First-principles data

According to DFT-r2SCAN, the 119Sn Mössbauer spectrum of La2YRh4Sn3 (space group P-4m2) has a mean isomer shift against CaSnO3 or SnO2 of 1.66 mm/s.
According to DFT-r2SCAN, recoil-free γ-ray resonance absorption by tin-119 in SrAu3Sn2 (space group #12) has a mean isomer shift against CaSnO3 or SnO2 of 2.12 mm/s.
According to DFT-r2SCAN, recoil-free γ-ray resonance absorption by tin-119 in La4PtSn8 (space group #25) has a mean isomer shift against CaSnO3 or SnO2 of 2.12 mm/s.
At the DFT-r2SCAN level, recoil-free γ-ray resonance absorption by tin-119 in Nb4Mo2Sn3C3 (space group #15) shows a mean isomer shift against CaSnO3 or SnO2 of 1.94 mm/s.